{"formula": "Ti2Co3Ni3", "sg": "Pmmm", "xc": "r2SCAN meta-GGA", "bulk modulus B0 [GPa]": 199}
{"formula": "MgNiRhGa intermetallic", "sg": "F4̄3m", "xc": "r2SCAN meta-GGA", "bulk modulus B0 [GPa]": 156}
{"formula": "cobalt manganese oxide (CoMn₂O₆)", "sg": "C2/m", "xc": "r2SCAN+U+rVV10", "bulk modulus B0 [GPa]": 79}
{"formula": "TaYN₂O", "sg": "P2₁/c", "xc": "DFT (PBEsol)", "bulk modulus B0 [GPa]": 210}
{"formula": "Ti4Mn5Al", "sg": "P4/m", "xc": "r2SCAN meta-GGA", "bulk modulus B0 [GPa]": 59}
{"formula": "C₁₀H₁₂N₈S₂Zn", "sg": "C2/c", "xc": "r2SCAN+rVV10", "bulk modulus B0 [GPa]": 13}
{"formula": "copper indium zirconium selenide (CuInZrSe₃)", "sg": "P2₁/m", "xc": "r2SCAN meta-GGA", "bulk modulus B0 [GPa]": 36}
{"formula": "CaPd6Bi", "sg": "P4/mmm", "xc": "r2SCAN meta-GGA", "bulk modulus B0 [GPa]": 126}
{"formula": "palladium silver gallium fluoride (PdAg₂GaF₆)", "sg": "P1̄", "xc": "DFT (PBEsol)", "bulk modulus B0 [GPa]": 65}
{"formula": "iron aluminum germanide (Fe₆AlGe)", "sg": "P4/mmm", "xc": "r2SCAN meta-GGA", "bulk modulus B0 [GPa]": 163}
{"formula": "lanthanum scandium bismuth phosphide (La₂Sc₂Bi₂P)", "sg": "I4/mmm", "xc": "r2SCAN+rVV10", "bulk modulus B0 [GPa]": 64}
{"formula": "Na₁₀CaSn₁₂ intermetallic", "sg": "I4̄3m", "xc": "r2SCAN+rVV10", "bulk modulus B0 [GPa]": 25}
{"formula": "ordered Sn₀.₂₅Ge₀.₂₅Si₀.₅O₂", "sg": "Cmmm", "xc": "r2SCAN meta-GGA", "bulk modulus B0 [GPa]": 270}
{"formula": "NaCl-type barium monotelluride", "observed": "bulk modulus = 29.4 GPa (high-pressure x-ray diffraction)", "xc": "r2SCAN meta-GGA", "bulk modulus B0 [GPa]": 31}
{"formula": "Fe₂Zn₅ intermetallic", "sg": "P4/mbm", "xc": "r2SCAN meta-GGA", "bulk modulus B0 [GPa]": 104}
{"formula": "NiY₄Se₂S", "sg": "P2/m", "xc": "r2SCAN meta-GGA", "bulk modulus B0 [GPa]": 75}
{"formula": "TiV₅Mn₄ intermetallic", "sg": "P4/mmm", "xc": "r2SCAN meta-GGA", "bulk modulus B0 [GPa]": 86}
{"formula": "GdAg15Hg8CdGe7Te16Se16", "sg": "P1", "xc": "r2SCAN+rVV10", "bulk modulus B0 [GPa]": 35}
{"formula": "TiTa₄Mo₅ intermetallic", "sg": "P4/mmm", "xc": "PET-OMAD-S (machine-learned potential)", "bulk modulus B0 [GPa]": 202}
{"formula": "NbRuSrBaO₆", "sg": "F4̄3m", "case": "periodic 1/1 multilayer", "xc": "SevenNet-l3i5 (machine-learned potential)", "bulk modulus B0 [GPa]": 169}
{"formula": "strontium nickel gallium germanide (Sr₂Ni₃GaGe₄)", "sg": "P4̄m2", "xc": "r2SCAN meta-GGA", "bulk modulus B0 [GPa]": 90}
{"formula": "Ba₃Ag₈In₃ intermetallic", "sg": "C2/m", "xc": "r2SCAN meta-GGA", "bulk modulus B0 [GPa]": 47}
{"formula": "potassium zirconium nitride (KZr₂N₃)", "sg": "I4/mmm", "xc": "r2SCAN meta-GGA", "bulk modulus B0 [GPa]": 152}
{"formula": "NbV₃Pd₈ intermetallic", "sg": "C2/m", "xc": "PET-OMat-S (machine-learned potential)", "bulk modulus B0 [GPa]": 183}